DFT results

When langasite-type Sr3Al3NbSi2O14 (T = 300 K) is calculated with r²SCAN, the lattice heat conductivity is 2.6 W/(m K), the phonon thermal conductivity of the isotopically pure crystal is 2.6 W/(m K), the lattice thermal conductivity of a polycrystal with 100 nm grains is 2.2 W/(m K), the lattice thermal diffusivity α_L is 1.2 mm²/s, the volumetric heat capacity at constant volume is 2.26 MJ/(m³ K) and the heat-capacity-weighted anharmonic linewidth (% of frequency) is 2.1.
We ran r²SCAN on monoclinic AuGeAs [C2] (T = 600 K) and found that its lattice thermal conductivity along the a axis is 6.8 W/(m K), its κ_lat (b axis) is 11 W/(m K) and its lattice thermal conductivity along the c axis is 11 W/(m K).
When tetragonal BaSiAs2 [I-42d] (T = 600 K) is calculated with r²SCAN+rVV10, the lattice heat conductivity is 0.91 W/(m K), the phonon thermal conductivity of the isotopically pure crystal is 0.92 W/(m K), the lattice thermal conductivity of a polycrystal with 100 nm grains is 0.78 W/(m K), the lattice thermal diffusivity α_L is 0.60 mm²/s, the volumetric heat capacity at constant volume is 1.52 MJ/(m³ K) and the heat-capacity-weighted anharmonic linewidth (% of frequency) is 4.0.
When orthorhombic Mn5Ge2 [Ibam] (T = 600 K) is calculated with r²SCAN (remark: metallic, and in good metals electrons carry most of the heat; the lattice part leaves out scattering by electrons, so may be too high), the lattice heat conductivity is 2.1 W/(m K), the phonon thermal conductivity of the isotopically pure crystal is 2.1 W/(m K), the lattice thermal conductivity of a polycrystal with 100 nm grains is 1.9 W/(m K), the lattice thermal diffusivity α_L is 0.73 mm²/s, the volumetric heat capacity at constant volume is 2.80 MJ/(m³ K) and the heat-capacity-weighted anharmonic linewidth (% of frequency) is 3.9.
When tetragonal BiCrGeO6 [P42nm] (T = 300 K) is calculated with r²SCAN+U, the lattice thermal conductivity along the a axis is 15 W/(m K), the κ_lat (b axis) is 15 W/(m K) and the lattice thermal conductivity along the c axis is 18 W/(m K).
We ran r²SCAN+rVV10 on PbHfS3 [Pnma] (at 300 K) and found that its lattice thermal conductivity along the a axis is 0.78 W/(m K), its κ_lat (b axis) is 3.1 W/(m K) and its lattice thermal conductivity along the c axis is 0.68 W/(m K).
We ran r²SCAN on monoclinic Na5TaO5 [C2/c] (T = 600 K) and found that its lattice heat conductivity is 1.8 W/(m K), its phonon thermal conductivity of the isotopically pure crystal is 1.8 W/(m K), its lattice thermal conductivity of a polycrystal with 100 nm grains is 1.6 W/(m K), its lattice thermal diffusivity α_L is 0.64 mm²/s, its volumetric heat capacity at constant volume is 2.82 MJ/(m³ K) and its heat-capacity-weighted anharmonic linewidth (% of frequency) is 7.7.
When orthorhombic Ag3NbTe2Se2 [Cmm2] (T = 600 K) is calculated with r²SCAN+rVV10, the lattice heat conductivity is 0.84 W/(m K), the phonon thermal conductivity of the isotopically pure crystal is 0.84 W/(m K), the lattice thermal conductivity of a polycrystal with 100 nm grains is 0.60 W/(m K), the lattice thermal diffusivity α_L is 0.62 mm²/s, the volumetric heat capacity at constant volume is 1.36 MJ/(m³ K) and the heat-capacity-weighted anharmonic linewidth (% of frequency) is 7.3.
We ran r²SCAN on orthorhombic Ag2SnGeS4 [Pmn21] (T = 300 K) and found that its lattice thermal conductivity along the a axis is 0.88 W/(m K), its κ_lat (b axis) is 0.63 W/(m K) and its lattice thermal conductivity along the c axis is 0.89 W/(m K).
We ran r²SCAN+U on tetragonal Ba2CrWO6 [I4/mmm] (T = 600 K) and found that its lattice heat conductivity is 2.4 W/(m K), its phonon thermal conductivity of the isotopically pure crystal is 2.4 W/(m K), its lattice thermal conductivity of a polycrystal with 100 nm grains is 2.1 W/(m K), its lattice thermal diffusivity α_L is 0.85 mm²/s, its volumetric heat capacity at constant volume is 2.83 MJ/(m³ K) and its heat-capacity-weighted anharmonic linewidth (% of frequency) is 5.0.
We ran r²SCAN on rhombohedral Sr3MgIrO6 [R-3c] (T = 600 K) and found that its lattice heat conductivity is 2.1 W/(m K), its phonon thermal conductivity of the isotopically pure crystal is 2.1 W/(m K), its lattice thermal conductivity of a polycrystal with 100 nm grains is 1.9 W/(m K), its lattice thermal diffusivity α_L is 0.73 mm²/s, its volumetric heat capacity at constant volume is 2.91 MJ/(m³ K) and its heat-capacity-weighted anharmonic linewidth (% of frequency) is 6.8.
We ran r²SCAN on orthorhombic FeAsP [Pmn21] (T = 300 K) and found that its lattice thermal conductivity along the a axis is 46 W/(m K), its κ_lat (b axis) is 29 W/(m K) and its lattice thermal conductivity along the c axis is 37 W/(m K).
When chi-WCo3 (T = 600 K) is calculated with r²SCAN (remark: metallic, and in good metals electrons carry most of the heat; the lattice part leaves out scattering by electrons, so may be too high), the lattice thermal conductivity along the a axis is 8.1 W/(m K), the κ_lat (b axis) is 8.1 W/(m K) and the lattice thermal conductivity along the c axis is 11 W/(m K).
We ran r²SCAN on orthorhombic Sr2YAlS5 [Cmc21] (T = 600 K) and found that its lattice heat conductivity is 1.2 W/(m K), its phonon thermal conductivity of the isotopically pure crystal is 1.3 W/(m K), its lattice thermal conductivity of a polycrystal with 100 nm grains is 1.1 W/(m K), its lattice thermal diffusivity α_L is 0.74 mm²/s, its volumetric heat capacity at constant volume is 1.68 MJ/(m³ K) and its heat-capacity-weighted anharmonic linewidth (% of frequency) is 3.8.
When M-type LuTaO4 [C2/c] (T = 300 K) is calculated with r²SCAN, the lattice heat conductivity is 5.8 W/(m K), the phonon thermal conductivity of the isotopically pure crystal is 5.8 W/(m K), the lattice thermal conductivity of a polycrystal with 100 nm grains is 4.2 W/(m K), the lattice thermal diffusivity α_L is 2.2 mm²/s, the volumetric heat capacity at constant volume is 2.66 MJ/(m³ K) and the heat-capacity-weighted anharmonic linewidth (% of frequency) is 2.3.
When MgMn(SeO4)2 [I-4m2] (at 300 K) is calculated with r²SCAN+U, the lattice heat conductivity is 2.0 W/(m K), the phonon thermal conductivity of the isotopically pure crystal is 2.0 W/(m K), the lattice thermal conductivity of a polycrystal with 100 nm grains is 1.8 W/(m K), the lattice thermal diffusivity α_L is 0.77 mm²/s, the volumetric heat capacity at constant volume is 2.60 MJ/(m³ K) and the heat-capacity-weighted anharmonic linewidth (% of frequency) is 6.3.
When orthorhombic Rb2S2 [Immm] (T = 300 K) is calculated with r²SCAN+rVV10, the lattice heat conductivity is 2.3 W/(m K), the phonon thermal conductivity of the isotopically pure crystal is 2.3 W/(m K), the lattice thermal conductivity of a polycrystal with 100 nm grains is 1.7 W/(m K), the lattice thermal diffusivity α_L is 2.2 mm²/s, the volumetric heat capacity at constant volume is 1.08 MJ/(m³ K) and the heat-capacity-weighted anharmonic linewidth (% of frequency) is 7.3.
In the lab, RbCl (Fm-3m) shows a thermal conductivity of 2.1 W/(m K) (273 K, sample pressed at 8000 atm). We ran r²SCAN+rVV10 on B2 RbCl (T = 300 K) and found that its lattice heat conductivity is 1.6 W/(m K), its phonon thermal conductivity of the isotopically pure crystal is 1.6 W/(m K), its lattice thermal conductivity of a polycrystal with 100 nm grains is 1.1 W/(m K), its lattice thermal diffusivity α_L is 1.2 mm²/s, its volumetric heat capacity at constant volume is 1.38 MJ/(m³ K) and its heat-capacity-weighted anharmonic linewidth (% of frequency) is 5.8.
We ran r²SCAN+rVV10 on monoclinic Rb3BP2 [C2/c] (T = 300 K) and found that its lattice heat conductivity is 0.73 W/(m K), its phonon thermal conductivity of the isotopically pure crystal is 0.73 W/(m K), its lattice thermal conductivity of a polycrystal with 100 nm grains is 0.59 W/(m K), its lattice thermal diffusivity α_L is 0.63 mm²/s, its volumetric heat capacity at constant volume is 1.16 MJ/(m³ K) and its heat-capacity-weighted anharmonic linewidth (% of frequency) is 5.8.
We ran r²SCAN on ZnIn2O4 [Pnma] (at 600 K) and found that its lattice thermal conductivity along the a axis is 2.9 W/(m K), its κ_lat (b axis) is 4.5 W/(m K) and its lattice thermal conductivity along the c axis is 2.0 W/(m K).
We ran r²SCAN+U+rVV10 on Ni3(PO4)2·8H2O [C2/m] (at 300 K) and found that its lattice heat conductivity is 4.9 W/(m K), its phonon thermal conductivity of the isotopically pure crystal is 5.0 W/(m K), its lattice thermal conductivity of a polycrystal with 100 nm grains is 3.8 W/(m K), its lattice thermal diffusivity α_L is 1.8 mm²/s and its volumetric heat capacity at constant volume is 2.69 MJ/(m³ K).
We ran r²SCAN on LaCuZnP2 [P3m1] (at 300 K) and found that its lattice thermal conductivity along the a axis is 6.9 W/(m K), its κ_lat (b axis) is 6.9 W/(m K) and its lattice thermal conductivity along the c axis is 3.0 W/(m K).
We ran r²SCAN+U on rhombohedral Ni2FeNbO6 [R3] (T = 300 K) and found that its lattice heat conductivity is 8.5 W/(m K), its phonon thermal conductivity of the isotopically pure crystal is 8.6 W/(m K), its lattice thermal conductivity of a polycrystal with 100 nm grains is 5.3 W/(m K), its lattice thermal diffusivity α_L is 2.8 mm²/s, its volumetric heat capacity at constant volume is 3.06 MJ/(m³ K) and its heat-capacity-weighted anharmonic linewidth (% of frequency) is 2.0.
We ran r²SCAN+rVV10 on orthorhombic CsYHgSe3 [Cmcm] (T = 300 K) and found that its lattice thermal conductivity along the a axis is 1.5 W/(m K), its κ_lat (b axis) is 0.50 W/(m K) and its lattice thermal conductivity along the c axis is 1.2 W/(m K).